DFT results

Crystal  Space group  Functional  Result
ReNi5Al  P4/mmm  PET-OMat-S (machine-learned potential)  cell volume V 87.63 Å³; number of atoms in the cell 7
InWO₄F  C2/c  DFT (r2SCAN)  volume of the conventional unit cell 456.7 Å³; number of atoms in the cell 28